Computed values

Within r²SCAN, ordered Mg0.5Zn0.5S [R3m] is found to have a Froehlich coupling parameter of the electron polaron of 0.707, an electron polaron binding energy of 33 meV, a conduction-band polaron mass of 0.25 mₑ, a hole polaron coupling constant (Froehlich alpha) of 1.47, a h⁺ polaron binding energy of 69 meV and a m* (hole polaron) of 1.2 mₑ.
BaCuAsS4 [I-4] was studied in r2SCAN+rVV10 and r2SCAN, where its Froehlich coupling parameter of the electron polaron equals 1.39, its electron polaron binding energy equals 27 meV, its conduction-band polaron mass equals 0.78 mₑ, its hole polaron coupling constant (Froehlich alpha) equals 1.95, its h⁺ polaron binding energy equals 39 meV and its m* (hole polaron) equals 1.7 mₑ.
Within r²SCAN, lithium palladium oxide (Li2PdO2) [Immm] is found to have a Froehlich coupling parameter of the electron polaron of 1.52, an electron polaron binding energy of 111 meV, a conduction-band polaron mass of 1.4 mₑ and an average ħω_LO of 72 meV.
Within r²SCAN, aluminum tin oxide (Al2SnO5) [Cmcm] is found to have a Froehlich coupling parameter of the electron polaron of 2.10, an electron polaron binding energy of 154 meV, a conduction-band polaron mass of 0.62 mₑ and an average ħω_LO of 71 meV.
Within r²SCAN, calcium hafnium oxide (Ca4Hf4O11) [Pm] is found to have a Froehlich coupling parameter of the electron polaron of 2.41, an electron polaron binding energy of 161 meV, a conduction-band polaron mass of 1.5 mₑ, a hole polaron coupling constant (Froehlich alpha) of 1.95, a h⁺ polaron binding energy of 131 meV and a m* (hole polaron) of 0.93 mₑ.
Y3CuSiS7 [P63] was studied in r²SCAN, where its Froehlich coupling parameter of the electron polaron equals 1.45, its electron polaron binding energy equals 51 meV, its conduction-band polaron mass equals 1.0 mₑ, its hole polaron coupling constant (Froehlich alpha) equals 1.90, its h⁺ polaron binding energy equals 66 meV and its m* (hole polaron) equals 1.8 mₑ.
V2O5 [Cc] was studied in r²SCAN, where its Froehlich coupling parameter of the electron polaron equals 2.61, its electron polaron binding energy equals 227 meV, its conduction-band polaron mass equals 2.7 mₑ, its hole polaron coupling constant (Froehlich alpha) equals 3.29, its h⁺ polaron binding energy equals 292 meV and its m* (hole polaron) equals 5.4 mₑ.
BiInTeO6 [P-31c] was studied in r²SCAN, where its Froehlich coupling parameter of the electron polaron equals 2.04, its electron polaron binding energy equals 111 meV, its conduction-band polaron mass equals 0.74 mₑ, its hole polaron coupling constant (Froehlich alpha) equals 2.39, its h⁺ polaron binding energy equals 131 meV and its m* (hole polaron) equals 1.1 mₑ.
Within r²SCAN, copper gallium aluminum sulfide (Cu2GaAlS4) [I-4] is found to have a Froehlich coupling parameter of the electron polaron of 0.299, an electron polaron binding energy of 14 meV, a conduction-band polaron mass of 0.24 mₑ, a hole polaron coupling constant (Froehlich alpha) of 0.607 and a h⁺ polaron binding energy of 28 meV.
Within r²SCAN, pyrochlore sodium antimonate is found to have a Froehlich coupling parameter of the electron polaron of 1.84, an electron polaron binding energy of 115 meV, a conduction-band polaron mass of 0.44 mₑ and an average ħω_LO of 61 meV.
Within r²SCAN, Nb2O2(Se2O5)(SeO3)2 [Pc] is found to have a Froehlich coupling parameter of the electron polaron of 3.51, an electron polaron binding energy of 270 meV, a hole polaron coupling constant (Froehlich alpha) of 5.02, a h⁺ polaron binding energy of 396 meV and an average ħω_LO of 73 meV.
strontium metatantalate (SrTa2O6) [C2/m] was studied in r²SCAN, where its Froehlich coupling parameter of the electron polaron equals 3.48, its electron polaron binding energy equals 243 meV, its conduction-band polaron mass equals 3.5 mₑ, its hole polaron coupling constant (Froehlich alpha) equals 3.71 and its h⁺ polaron binding energy equals 274 meV.
Within r2SCAN+rVV10 and r2SCAN, ordered SrTe0.25S0.75 [R-3m] is found to have a Froehlich coupling parameter of the electron polaron of 1.64, an electron polaron binding energy of 53 meV, a conduction-band polaron mass of 0.57 mₑ, a hole polaron coupling constant (Froehlich alpha) of 2.71, a h⁺ polaron binding energy of 90 meV and an average ħω_LO of 32 meV.
copper tantalum niobium sulfide (Cu6TaNbS8) [P-4m2] was studied in r²SCAN, where its Froehlich coupling parameter of the electron polaron equals 0.151, its electron polaron binding energy equals 7.5 meV, its conduction-band polaron mass equals 1.3 mₑ, its hole polaron coupling constant (Froehlich alpha) equals 0.129, its h⁺ polaron binding energy equals 6.4 meV and its m* (hole polaron) equals 0.97 mₑ.
Within r²SCAN, Li5NCl2 [R-3m] is found to have a Froehlich coupling parameter of the electron polaron of 2.15, an electron polaron binding energy of 120 meV, a conduction-band polaron mass of 0.72 mₑ, a hole polaron coupling constant (Froehlich alpha) of 4.40, a h⁺ polaron binding energy of 247 meV and an average ħω_LO of 54 meV.
rubidium lithium sulfide (RbLiS) [P4/nmm] was studied in r²SCAN, where its Froehlich coupling parameter of the electron polaron equals 1.92, its electron polaron binding energy equals 67 meV, its conduction-band polaron mass equals 0.51 mₑ, its hole polaron coupling constant (Froehlich alpha) equals 4.12, its h⁺ polaron binding energy equals 146 meV and its m* (hole polaron) equals 5.1 mₑ.
Within r2SCAN+rVV10 and r2SCAN, KF·4H2O [P21/c] is found to have a Froehlich coupling parameter of the electron polaron of 4.49, an electron polaron binding energy of 204 meV, a conduction-band polaron mass of 1.7 mₑ and an average ħω_LO of 43 meV.
Within r2SCAN+rVV10 and r2SCAN, La6MgGe2Se14 [P3] is found to have a Froehlich coupling parameter of the electron polaron of 1.52, an electron polaron binding energy of 37 meV, a conduction-band polaron mass of 1.0 mₑ, a hole polaron coupling constant (Froehlich alpha) of 1.25, a h⁺ polaron binding energy of 31 meV and a m* (hole polaron) of 0.62 mₑ.
Within r²SCAN, palladium(II) oxychloride (Pd2OCl2) [I41/amd] is found to have a Froehlich coupling parameter of the electron polaron of 0.648, an electron polaron binding energy of 20 meV, a conduction-band polaron mass of 1.6 mₑ, a hole polaron coupling constant (Froehlich alpha) of 0.685, a h⁺ polaron binding energy of 21 meV and a m* (hole polaron) of 1.9 mₑ.
Within r²SCAN, BaC2O2N2 [R-3c] is found to have a Froehlich coupling parameter of the electron polaron of 6.37, a hole polaron coupling constant (Froehlich alpha) of 16.0 and an average ħω_LO of 39 meV.
rhombohedral silver bismuth selenide was studied in r²SCAN, where its Froehlich coupling parameter of the electron polaron equals 0.520, its electron polaron binding energy equals 8.9 meV, its conduction-band polaron mass equals 0.20 mₑ, its hole polaron coupling constant (Froehlich alpha) equals 0.648, its h⁺ polaron binding energy equals 11 meV and its m* (hole polaron) equals 0.29 mₑ.
lanthanum borogermanate stillwellite [P31] was studied in r²SCAN, where its Froehlich coupling parameter of the electron polaron equals 2.53, its electron polaron binding energy equals 162 meV, its conduction-band polaron mass equals 1.1 mₑ, its hole polaron coupling constant (Froehlich alpha) equals 8.20 and its average ħω_LO equals 62 meV.
Ga2GeS [I-42d] was studied in r²SCAN, where its Froehlich coupling parameter of the electron polaron equals 0.141, its electron polaron binding energy equals 5.1 meV, its conduction-band polaron mass equals 0.089 mₑ and its average ħω_LO equals 36 meV.
α-tin selenide [Pnma] was studied in r2SCAN+rVV10 and r2SCAN, where its Froehlich coupling parameter of the electron polaron equals 0.409, its electron polaron binding energy equals 9.0 meV, its conduction-band polaron mass equals 0.24 mₑ and its average ħω_LO equals 22 meV.